Simulation summary

Os2HfGe in Fm-3m / DFT-r2SCAN / mean atomic volume: 15 Å³ per atom
Zn6AuPd2 in P-62m, hexagonal / DFT-r2SCAN / Fermi-level density of states: 0.28 per eV per atom
tetragonal perovskite NbKO3, +2% uniaxial strain along [001] / DFT-r2SCAN / lattice constant a: 3.962 angstrom / lattice parameter c: 4.189 angstrom / crystallographic density Dx: 4.545 g/cm^3 / average nearest-neighbor distance ⟨dNN⟩: 2.086 angstrom / d_min(Nb–first shell): 1.831 angstrom / longest Nb bond length in the first coordination shell: 2.358 angstrom; vs expt.: unstrained NbKO3 (orthorhombic, Amm2): density = 4.617 g/cm³; unstrained NbKO3 (tetragonal, P4mm): a = 3.997, c = 4.063 Å
Cu3C in R-3c / DFT-r2SCAN / ΔEf: 0.6 eV per atom
HfGaN2 in Pm, monoclinic / DFT-r2SCAN / crystallographic density Dx: 9.53 g/cm^3 / E_hull (compound itself excluded from the hull): 55 meV per atom / cohesive energy per atom: 5.95 eV per atom / DOS(EF): 0.11 per eV per atom
BaSbO2I in Cmcm, orthorhombic / r2SCAN+rVV10 / ΔEf: -2.1 eV per atom
LiTl2YbCl6 in P21/c / r2SCAN+rVV10 / Vzz(Li): 0.008 ×10²¹ V/m² / asymmetry parameter η of the Li EFG tensor: 0.46 / Li quadrupolar coupling magnitude: 0.0078 MHz / maximum lithium nuclear quadrupole resonance (NQR) frequency: 0.0041 MHz / Vzz(Tl): 4.01 ×10²¹ V/m² / asymmetry parameter η of the Tl EFG tensor: 0.63
I41/amd MoB(001) on F-43m GaP(110) / r2SCAN+rVV10 / shortest interatomic distance across the interface: 1.93 angstrom / interface dipole potential step ΔV: 0.43 eV
AlCaPO in P6_3mc, hexagonal / DFT-PBEsol / minimum optical phonon frequency ω_min at the Γ point (imaginary modes negative): 96.61 1/cm / ε∞ (isotropic average): 6.102 / Tr(κL)/3 at 300 K: 11.04 W/(m K) / κph(300 K) perpendicular to the c axis: 12.33 W/(m K) / c-axis κ_lat at 300 K: 8.461 W/(m K) / mean phonon thermal conductivity κph at 300 K, excluding phonon-isotope scattering: 11.16 W/(m K)
Gd2NCl3 in Pbcn / DFT-r2SCAN / ⟨μ_spin(Gd)⟩ including induced moments: 7 μB
PdP3O9 in P-1 / DFT-r2SCAN / magnetic moment: 0.1 μ_B/atom
Sn2Pd8As in P4/mmm, tetragonal / DFT-r2SCAN / As 4s orbital occupancy per atom: 1.5 / As 4s-band center vs. EF (occupied states): -12.70 eV / As 4p orbital occupancy per atom: 3.5 / As 4p-band center vs. EF (occupied states): -5.06 eV
ZnNb4Ta in P4/mmm, tetragonal / DFT-r2SCAN / bare conduction-electron plasma energy Ep: 5.45 eV / smallest principal Drude plasma energy ħω_p: 4.17 eV / lowest volume plasmon energy Ep: 20.03 eV / quasi-static Q_LSPR (−ε1/ε2) at 633 nm: 0.25 / solar absorptance αs (opaque): 34 % / visible light transmittance of a 10 nm film: 19 %
CdZn7S7Se in P3m1 / Hartree-Fock / theoretical energy gap: 7.9 eV
ZnCu4Ni3 in C2/m, monoclinic / DFT-r2SCAN / average Bader volume per Ni atom: 11.4 Å3 / average Bader volume per Cu atom: 11.1 Å3 / average Bader volume per Zn atom: 11.1 Å3
Ti4Be2C5 in P-3m1 / DFT-r2SCAN / mean atomic volume: 9 Å³ per atom